Computed values

When ZnPdCe in P-62m, #189 is calculated with r2SCAN, the energy above the hull (EAH) is 14 meV/atom, the cohesive energy Ec is 3.85 eV atom⁻¹, the Fermi-level density of states is 1.00 per eV per atom, the bare electronic specific heat coefficient γ is 7.11 mJ/(mol K²) and the density is 8.23 g cm⁻³.
We ran r2SCAN on Zn3AuCu in Cmcm, #63 and found that its energy above the hull (EAH) is 39 meV/atom, its cohesive energy Ec is 2.48 eV atom⁻¹, its Fermi-level density of states is 0.23 per eV per atom, its bare electronic specific heat coefficient γ is 2.65 mJ/(mol K²), its density is 10.76 g cm⁻³ and its formation enthalpy with spin-orbit coupling is -0.138 eV atom⁻¹.
We ran r2SCAN on Pd3Te in I-4, #82 and found that its energy above the hull (EAH) is 35 meV/atom, its cohesive energy Ec is 3.88 eV atom⁻¹, its Fermi-level density of states is 0.35 per eV per atom, its bare electronic specific heat coefficient γ is 3.28 mJ/(mol K²), its density is 10.66 g cm⁻³ and its formation enthalpy with spin-orbit coupling is -0.229 eV atom⁻¹.
When CuNiCo2 in R-3m, #166 is calculated with r2SCAN, the energy above the hull (EAH) is 95 meV/atom, the cohesive energy Ec is 4.42 eV atom⁻¹, the Fermi-level density of states is 0.85 per eV per atom, the bare electronic specific heat coefficient γ is 8.00 mJ/(mol K²) and the density is 9.14 g cm⁻³.
We ran r2SCAN on Ga20Mo4Te in I4/m, #87 and found that its energy above the hull (EAH) is 26 meV/atom, its cohesive energy Ec is 3.41 eV atom⁻¹, its Fermi-level density of states is 0.30 per eV per atom, its bare electronic specific heat coefficient γ is 17.5 mJ/(mol K²), its density is 7.13 g cm⁻³ and its formation enthalpy with spin-orbit coupling is -0.149 eV atom⁻¹.
When Co8NiS8 in Fm-3m, #225 is calculated with r2SCAN, the energy above the hull (EAH) is 65 meV/atom, the cohesive energy Ec is 4.31 eV atom⁻¹, the Fermi-level density of states is 0.40 per eV per atom, the bare electronic specific heat coefficient γ is 16.0 mJ/(mol K²) and the density is 5.53 g cm⁻³.
When RuLa3Sr in Pm-3m, #221 is calculated with r2SCAN, the energy above the hull (EAH) is 65 meV/atom, the cohesive energy Ec is 4.13 eV atom⁻¹, the Fermi-level density of states is 0.80 per eV per atom, the bare electronic specific heat coefficient γ is 9.40 mJ/(mol K²) and the density is 5.38 g cm⁻³.
When NiLa4S7 in C2/m, #12 is calculated with r2SCAN, the energy above the hull (EAH) is 106 meV/atom, the cohesive energy Ec is 5.49 eV atom⁻¹, the Fermi-level density of states is 0.10 per eV per atom, the bare electronic specific heat coefficient γ is 2.8 mJ/(mol K²) and the density is 4.71 g cm⁻³.
We ran r2SCAN on Ga4Co5W in P4/mmm, #123 and found that its energy above the hull (EAH) is 24 meV/atom, its cohesive energy Ec is 4.42 eV atom⁻¹, its Fermi-level density of states is 0.27 per eV per atom, its bare electronic specific heat coefficient γ is 6.3 mJ/(mol K²), its density is 10.46 g cm⁻³ and its formation enthalpy with spin-orbit coupling is -0.125 eV atom⁻¹.
We ran r2SCAN on PdMg5Y in Cmcm, #63 and found that its energy above the hull (EAH) is 0.0 meV/atom, its cohesive energy Ec is 2.71 eV atom⁻¹, its Fermi-level density of states is 0.38 per eV per atom, its bare electronic specific heat coefficient γ is 6.23 mJ/(mol K²) and its density is 3.41 g cm⁻³.
We ran r2SCAN on Au4Sr5Ba2 in C2/m, #12 and found that its energy above the hull (EAH) is 29 meV/atom, its cohesive energy Ec is 3.03 eV atom⁻¹, its Fermi-level density of states is 0.55 per eV per atom, its bare electronic specific heat coefficient γ is 14.2 mJ/(mol K²), its density is 6.13 g cm⁻³ and its formation enthalpy with spin-orbit coupling is -0.603 eV atom⁻¹.
When WMn2Si in Fm-3m, #225 is calculated with r2SCAN, the energy above the hull (EAH) is 127 meV/atom, the cohesive energy Ec is 4.91 eV atom⁻¹, the Fermi-level density of states is 0.25 per eV per atom, the bare electronic specific heat coefficient γ is 2.36 mJ/(mol K²), the density is 11.25 g cm⁻³ and the formation enthalpy with spin-orbit coupling is -0.125 eV atom⁻¹.
We ran r2SCAN on ZrAuGa in P-6m2 and found that its energy above the hull (EAH) is 0.0 meV/atom, its cohesive energy Ec is 4.66 eV atom⁻¹, its Fermi-level density of states is 0.30 per eV per atom, its bare electronic specific heat coefficient γ is 2.13 mJ/(mol K²), its density is 10.7 g cm⁻³ and its formation enthalpy with spin-orbit coupling is -0.713 eV atom⁻¹.
When ordered Ba0.5Sr0.5IrSi in P4mm, #99 is calculated with r²SCAN+rVV10, the energy above the hull (EAH) is 0.0 meV/atom, the cohesive energy Ec is 5.64 eV atom⁻¹, the Fermi-level density of states is 0.48 per eV per atom, the bare electronic specific heat coefficient γ is 3.39 mJ/(mol K²), the density is 7.11 g cm⁻³ and the formation enthalpy with spin-orbit coupling is -0.787 eV atom⁻¹.
We ran r2SCAN on Y3CoNi8 in R-3m and found that its energy above the hull (EAH) is 31 meV/atom, its cohesive energy Ec is 4.82 eV atom⁻¹, its Fermi-level density of states is 0.93 per eV per atom, its bare electronic specific heat coefficient γ is 26.2 mJ/(mol K²) and its density is 7.77 g cm⁻³.
We ran r2SCAN on AgTiZr2O in P4/mmm, #123 and found that its energy above the hull (EAH) is 103 meV/atom, its cohesive energy Ec is 5.50 eV atom⁻¹, its Fermi-level density of states is 0.60 per eV per atom, its bare electronic specific heat coefficient γ is 7.10 mJ/(mol K²) and its density is 7.14 g cm⁻³.
We ran r2SCAN on InRuLa3 in P21/m, #11 and found that its energy above the hull (EAH) is 50 meV/atom, its cohesive energy Ec is 4.55 eV atom⁻¹, its Fermi-level density of states is 0.71 per eV per atom, its bare electronic specific heat coefficient γ is 8.35 mJ/(mol K²) and its density is 6.93 g cm⁻³.
We ran r2SCAN on Y5Ca3Se8 in R-3m, #166 and found that its energy above the hull (EAH) is 17 meV/atom, its cohesive energy Ec is 5.06 eV atom⁻¹, its Fermi-level density of states is 0.33 per eV per atom, its bare electronic specific heat coefficient γ is 12.3 mJ/(mol K²) and its density is 5.07 g cm⁻³.
When Y6SbO12 in R-3, #148 is calculated with r2SCAN, the energy above the hull (EAH) is 27 meV/atom, the cohesive energy Ec is 6.61 eV atom⁻¹, the Fermi-level density of states is 0.43 per eV per atom, the bare electronic specific heat coefficient γ is 19.4 mJ/(mol K²), the density is 5.46 g cm⁻³ and the formation enthalpy with spin-orbit coupling is -3.380 eV atom⁻¹.
When Cu2SrSi in P63/mmc, #194 is calculated with r2SCAN, the energy above the hull (EAH) is 4 meV/atom, the cohesive energy Ec is 3.88 eV atom⁻¹, the Fermi-level density of states is 0.34 per eV per atom, the bare electronic specific heat coefficient γ is 3.20 mJ/(mol K²) and the density is 5.16 g cm⁻³.
When Al8Pt6Mg in R-3, #148 is calculated with r2SCAN, the energy above the hull (EAH) is 6 meV/atom, the cohesive energy Ec is 5.35 eV atom⁻¹, the Fermi-level density of states is 0.21 per eV per atom, the bare electronic specific heat coefficient γ is 7.3 mJ/(mol K²), the density is 9.66 g cm⁻³ and the formation enthalpy with spin-orbit coupling is -1.032 eV atom⁻¹.
When RhWTa6 in I4/mmm, #139 is calculated with r2SCAN, the energy above the hull (EAH) is 15 meV/atom, the cohesive energy Ec is 7.84 eV atom⁻¹, the Fermi-level density of states is 0.58 per eV per atom, the bare electronic specific heat coefficient γ is 10.88 mJ/(mol K²), the density is 16.64 g cm⁻³ and the formation enthalpy with spin-orbit coupling is -0.200 eV atom⁻¹.
We ran r2SCAN on nickel monogermanide (NiGe) in P6/mmm, #191 and found that its energy above the hull (EAH) is 95 meV/atom, its cohesive energy Ec is 4.43 eV atom⁻¹, its Fermi-level density of states is 0.59 per eV per atom, its bare electronic specific heat coefficient γ is 2.76 mJ/(mol K²) and its density is 7.84 g cm⁻³.
When Zn4AgPt15 in P4/mmm, #123 is calculated with r2SCAN, the energy above the hull (EAH) is 14 meV/atom, the cohesive energy Ec is 4.99 eV atom⁻¹, the Fermi-level density of states is 0.82 per eV per atom, the bare electronic specific heat coefficient γ is 38.8 mJ/(mol K²), the density is 18.31 g cm⁻³ and the formation enthalpy with spin-orbit coupling is -0.268 eV atom⁻¹.